Simulation summary

Calculations on ordered Ge₀.₇₅Sn₀.₂₅O₂ (Immm) with PBEsol yield a conventional cell volume of 243.2 Å³ and a number of atoms in the cell of 24.

With r2SCAN+D3(BJ), we obtain for intermetallic PdAu (C2/m) a conventional cell volume (8 atoms) of 127.1 Å³ and a volume per atom of 15.89 Å³.

With r²SCAN, we obtain for Sr₂CuB₂O₆ (C2/m) a conventional cell volume (22 atoms) of 261.8 Å³.

Calculations on Li₂Hf₃N₄ (lithium hafnium nitride) (P6₃/mmc) with r²SCAN yield a conventional cell volume of 191.3 Å³ and a number of atoms in the cell of 18.

Calculations on Cr₃Si (chromium silicide) (Pm-3n) with LDA yield a conventional cell volume (Z = 2) of 87.40 Å³.

With PW91, we obtain for TiZr₂N₃ (titanium zirconium nitride) (I4/mmm) a conventional cell volume of 137.9 Å³ and a number of atoms in the cell of 12.

Calculations on MgHfPt₂Sb₂ (magnesium hafnium platinum antimonide) (I-42d) with r2SCAN+rVV10 yield a conventional cell volume of 504.0 Å³ and a number of atoms in the cell of 24.

Calculations on rhombohedral TiBaO₃ with r²SCAN yield a conventional cell volume (hexagonal axes, Z = 3) of 195.4 Å³.

With r2SCAN+D4, we obtain for S₂N₂ (P2₁/c) a conventional cell volume of 133.0 Å³ and a number of formula units Z of 2.

Calculations on SrGeTeO₆ (P312) with HSE06 yield a conventional cell volume of 121.3 Å³, a number of atoms in the cell of 9 and a volume per atom of 13.48 Å³.

With MACE-MPA-0 (machine-learned potential), we obtain for Sn₄SeTe₃ (P4/mmm) a conventional cell volume of 251.7 Å³ and a number of formula units Z of 1.

Calculations on KLiSn₂Br₆ (potassium lithium tin bromide) (R3) with PBEsol yield a conventional cell volume (hexagonal axes) of 972.3 Å³ and a number of formula units Z of 3.

With r²SCAN, we obtain for SrAl2O4 (P21/m) a conventional cell volume of 155.4 Å³ and a number of atoms in the cell of 14.

Calculations on Cd₂PbZnSe₄ (cadmium lead zinc selenide) (I-42m) with r²SCAN yield a conventional cell volume of 470.9 Å³ and a number of formula units Z of 2.

Calculations on HgSe (mercury selenide) (P6₃/mmc) with LDA yield a conventional cell volume of 91.19 Å³ and a number of formula units Z of 2.

Calculations on thortveitite-type Mg₂P₂O₇ with r²SCAN yield a conventional cell volume of 234.5 Å³ and a number of atoms in the cell of 22.

Calculations on intermetallic NbFe₂In (Fm-3m) with revTPSS yield a conventional cell volume (16 atoms) of 222.9 Å³.

With r²SCAN, we obtain for MoTi₂CN₂ (P-3m1) a conventional cell volume (Z = 2) of 118.6 Å³.

Calculations on TiSnS4 (C2/m) with optB88-vdW yield a conventional cell volume (12 atoms) of 262.5 Å³.

Calculations on Pd16PbSi15 (Cm) with r²SCAN yield a conventional cell volume (64 atoms) of 972.2 Å³ and a volume per atom of 15.19 Å³.

Calculations on BaSrZr₂O₆ (barium strontium zirconium oxide) (P4/mmm) with CHGNet 0.3.0 (machine-learned potential) yield a conventional cell volume of 151.0 Å³, a number of formula units Z of 1 and a volume per atom of 15.10 Å³.

With r²SCAN, we obtain for intermetallic Ni₃Pt₂Ga (Cmmm) a conventional cell volume of 151.5 Å³ and a number of formula units Z of 2.

Calculations on Zn₂TeSe (P3m1) with r²SCAN yield a conventional cell volume of 102.5 Å³, a number of formula units Z of 1 and a volume per atom of 25.62 Å³.

Calculations on SnC₃ (tin carbide) (Imm2) with PBEsol yield a conventional cell volume of 167.3 Å³, a number of formula units Z of 4 and a volume per atom of 10.46 Å³.

Calculations on intermetallic MnRu (Amm2) with PET-OMat-S (machine-learned potential) yield a conventional cell volume (4 atoms) of 49.09 Å³ and a volume per atom of 12.27 Å³.

With PET-OMat-S+D3(BJ) (machine-learned potential), we obtain for C20H14S2 (P21/c) (remark: doubtful: it relaxed to a cell whose proportions differ from the given one's by over 8%) a conventional cell volume of 713.3 Å³ and a number of atoms in the cell of 72.

With HSE06, we obtain for Be₃ZnSe₄ (beryllium zinc selenide) (P-43m) a conventional cell volume of 148.0 Å³, a number of atoms in the cell of 8 and a volume per atom of 18.50 Å³.

With r²SCAN, we obtain for CdZn₃O₄ (cadmium zinc oxide) (P3m1) a conventional cell volume of 102.7 Å³, a number of formula units Z of 1 and a volume per atom of 12.84 Å³.

Calculations on Au2Ga2Te3Se (C2) with HSEsol yield a conventional cell volume of 442.9 Å³, a number of formula units Z of 2 and a volume per atom of 27.68 Å³.

With HSE06, we obtain for CuAlTe₂ (copper aluminum telluride) (P4₂/m) a conventional cell volume (Z = 2) of 275.5 Å³.

Calculations on HfNb₂TiSi₄ (hafnium niobium titanium silicide) (R3m) with MACE-MPA-0 (machine-learned potential) yield a conventional cell volume (hexagonal axes, 24 atoms) of 410.1 Å³.

With PW91, we obtain for cubic PbTiO3 (Pm-3m) a conventional cell volume of 62.32 Å³ and a number of formula units Z of 1.